Computed values

At the r2SCAN level, YAu4In (Cmmm) shows a Bader volume averaged over Y sites of 13.8 Å^3, a Bader volume averaged over Au sites of 22.0 Å^3 and a Bader volume averaged over In sites of 16.9 Å^3.